r²SCAN predicts that InFeLa4 (Immm) has a lanthanum 5d density of states at the Fermi energy per eV per lanthanum atom of 0.78, a lanthanum 4f density of states at the Fermi energy per eV per lanthanum atom of 0.087, an iron 3d density of states at the Fermi energy per eV per iron atom of 0.39, an indium 5s density of states at the Fermi energy per eV per indium atom of 0.022 and an indium 5p density of states at the Fermi energy per eV per indium atom of 0.33. r2SCAN+rVV10 predicts that Cu2InAlS4 (I-4) has a mass per unit volume of 4.22 g/cm³, an energy above the convex hull of competing phases of 4 meV per atom and a cohesive energy of 4.17 eV per atom. r2SCAN+rVV10 predicts that tetragonal Sr4P2O(001) grown on cubic InSb(110) has a work per unit area to separate the interface into two free surfaces of 0.500 J/m2, a shortest film–substrate distance of 2.73 Å and a dipole potential step across the interface of -1.38 eV. PET-MAD-S 1.6 (machine-learned potential) gives In3B2As5 (I-4m2) a K_0 of 77 GPa. r²SCAN predicts that GaCu2Y (P6_3/mmc) has a R(450 nm) of 40 %, a R(550 nm) of 49 %, a R(633 nm) of 42 % and a R(650 nm) of 38 %. r2SCAN+rVV10 with HSE06 band edges predicts that Cl on Se's site in γ-GaSe (R3m) (site 3a at 0 0 0.48) has a ZPL (h⁺ capture at q = -1) of 0.98 eV, a lattice relaxation energy for hole capture by the -1 charge state of 0.63 eV, a ⟨ħω⟩ (h⁺ capture, initial q = -1) of 10 meV, a lower limit on the Huang–Rhys factor for hole capture by a center of charge -1 of 66.3 and a classical barrier height E_b for nonradiative h⁺ capture at q = -1 of 0.05 eV. r2SCAN + spin-orbit coupling predicts that holes in Sr2BiScO6 (P21/c) has a Seebeck coefficient at 600 K and a carrier concentration of 1e+18 cm⁻³ of 855 μV K⁻¹, a Seebeck coefficient at 600 K and a carrier concentration of 1e+19 cm⁻³ of 657 μV K⁻¹, a Seebeck coefficient at 600 K and a carrier concentration of 1e+20 cm⁻³ of 459 μV K⁻¹ and a Seebeck coefficient at 600 K and a carrier concentration of 1e+21 cm⁻³ of 262 μV K⁻¹. r2SCAN with HSE06's shift gives amorphous Sb–S (44 at.% Sb and 56 at.% S) (remark: a learned potential made the glass) an optical constant n at 1550 nm of 2.965. r2SCAN+rVV10 gives CrMoP2 (P-6m2) (P-6m2 order with 6% unlike pairs) (remark: doubtful: it includes the strain energy of another functional's geometry) an enthalpy of formation of -0.53 eV per atom. HSE predicts that a neutral vacancy on the La sublattice (V_La) in Zn6Pd3La2 (P31m) (33-site supercell) has a D(E) averaged from about 0.4 eV below to about 0.4 eV above E_F of 0.405 states/eV per atom. r2SCAN+rVV10 gives amorphous Sn71Ga16Mg13 oxide (remark: a learned potential made the glass) a harmonic specific heat at 500 K of 0.486 J g⁻¹ K⁻¹ and a harmonic specific heat at 600 K of 0.503 J g⁻¹ K⁻¹. r2SCAN+U predicts that AlVW2O8 (P2/c) (at 300 K) has a lattice heat conductivity of 11 W m⁻¹ K⁻¹, an isotopically pure κ_ph of 11 W m⁻¹ K⁻¹, a lattice thermal conductivity at a crystallite size of 100 nm of 6.3 W m⁻¹ K⁻¹, a lattice thermal diffusivity of 3.9 mm²/s, a C_V per unit volume of 2.87 MJ/(m³ K) and a heat-capacity-weighted anharmonic phonon linewidth as a percentage of frequency of 1.2. r²SCAN gives Ga 2p core electrons in gallium sesquitelluride (Ga2Te3) (Cc) (reference: gallium, in space group 64) a binding energy with respect to the top of the valence band of 1117.22 eV, a core-level shift of 0.82 eV, an initial-state contribution to the core-level shift of 0.23 eV and a BE shift due to core-hole screening of 0.60 eV. PBEsol+D3(BJ) predicts that PbZnBa2 (Fm-3m) has a K_0 of 37 GPa. r2SCAN+rVV10 predicts that Pt3NiTe8 (C2/m) has an abs(m_spin) on Ni (SOC) of 0.52 Bohr magnetons and a total spin magnetic moment with spin-orbit coupling of 0.78 μB per formula unit. HSE06+D3 predicts that TiAs2S6 (R3) ((0001)-plane biaxial strain: +1.5%, cell clamped out of plane) (remark: without LO-TO splitting) has an ω_max(Γ) of 417 cm^-1. r²SCAN predicts that Sn2Ba3 (P4_32_12) has an elastic modulus c11 of 48.5 GPa, an elastic modulus c12 of 14.5 GPa, an elastic modulus c13 of 17.5 GPa, an elastic modulus c33 of 55.2 GPa, an elastic modulus c44 of 19.9 GPa and an elastic modulus c66 of 9.6 GPa. r2SCAN+U gives CoMgTeO6 (P-31c) (evaluated at temperature T = 300 K) a frequency below which phonons contribute 50% of κ_L in 100 nm grains of 105 cm^-1 and a frequency below which phonons contribute 90% of κ_L in 100 nm grains of 258 cm^-1. HSE06 + spin-orbit coupling predicts that holes in Ca5Al2P6 (Pbam) has a Seebeck coefficient at 900 K and a carrier concentration of 1e+18 cm⁻³ of 638 μV K⁻¹, a Seebeck coefficient at 900 K and a carrier concentration of 1e+19 cm⁻³ of 459 μV K⁻¹, a Seebeck coefficient at 900 K and a carrier concentration of 1e+20 cm⁻³ of 259 μV K⁻¹ and a Seebeck coefficient at 900 K and a carrier concentration of 1e+21 cm⁻³ of 48 μV K⁻¹. r²SCAN gives Y6CoIn2 (Fm-3m) a plasma frequency of 2.10 eV, an rms electron group velocity at E_F of 2.22 ×10⁵ m/s, a bulk resistivity × electron mean free path of 36.1 ×10⁻¹⁶ Ω m² and a transport spin polarization of -48 %. r²SCAN gives RuZnLa2O6 (P2_1/m) a Bader partial charge averaged over La sites of 2.16 e, a Bader partial charge averaged over Zn sites of 1.34 e, a Bader partial charge averaged over Ru sites of 1.80 e and a Bader partial charge averaged over O sites of -1.24 e. r2SCAN + spin-orbit coupling gives electrons in Bi2ZnO4 (C2/m) a Seebeck coefficient at 900 K and a carrier concentration of 1e+18 cm⁻³ of -630 μV K⁻¹, a Seebeck coefficient at 900 K and a carrier concentration of 1e+19 cm⁻³ of -432 μV K⁻¹, a Seebeck coefficient at 900 K and a carrier concentration of 1e+20 cm⁻³ of -238 μV K⁻¹ and a Seebeck coefficient at 900 K and a carrier concentration of 1e+21 cm⁻³ of -76 μV K⁻¹. HSE gives the (001) IrSnS surface (P2_1/c) (terminated by S over Sn, from the bulk band edges) a VBM depth below vacuum of 4.83 eV. r2SCAN+rVV10 predicts that AlCd2AsS2 (R3m) has a mass per unit volume of 4.50 g/cm³, an energy above the convex hull of competing phases of -6 meV per atom and a cohesive energy of 3.34 eV per atom. r2SCAN with HSE06 band edges predicts that a Sr-on-Bi antisite (Sr_Bi) in Bi2Sr4O9 (P2_1/c) (Wyckoff position 2b at (0.5, 0, 0)) (remark: further charges may be stable) has an E(3−/−) - E_VBM of 1.23 eV and an E_CBM - E(3−/−) of 1.13 eV. r²SCAN predicts that Ca3Ga11 (Immm) has a Fermi-level density of states of 0.33 per eV per atom. r²SCAN gives RuNbB (P-62m) a ρ × λ (worst axis) of 33.2 ×10⁻¹⁶ Ω m² and a transport spin polarization of 18 %. r²SCAN gives a dilute Si solute in YMgCu4 (F-43m) (remark: it replaces Cu) a ΔH_sol at saturation of 0.53 eV and a solute-induced volume change of 0.1 Å³ per solute atom. r²SCAN gives RbEuS2O8 (C2/c) an average atomic basin volume of rubidium from Bader analysis of 25.4 Å³, an average atomic basin volume of europium from Bader analysis of 14.8 Å³, an average atomic basin volume of sulfur from Bader analysis of 3.4 Å³ and an average atomic basin volume of oxygen from Bader analysis of 15.3 Å³. r2SCAN + spin-orbit coupling gives n-type carriers in W4Sr7O19 (C2/m) a Seebeck coefficient at 300 K and a carrier concentration of 1e+18 cm⁻³ of -660 μV K⁻¹, a Seebeck coefficient at 300 K and a carrier concentration of 1e+19 cm⁻³ of -461 μV K⁻¹, a Seebeck coefficient at 300 K and a carrier concentration of 1e+20 cm⁻³ of -263 μV K⁻¹ and a Seebeck coefficient at 300 K and a carrier concentration of 1e+21 cm⁻³ of -75 μV K⁻¹. r²SCAN gives Sn4Rh3NiBa2 (P-4m2) a ρ × λ (worst axis) of 58.5 ×10⁻¹⁶ Ω m². r²SCAN predicts that 4M-yttrium selenide fluoride has a root-mean-square displacement of fluorine atoms along a at 298 K of 0.156 Å, an rms vibrational amplitude of F in the b direction at 298 K of 0.091 Å and a r.m.s. amplitude of thermal vibration of F along the c-axis at T = 298 K of 0.115 Å.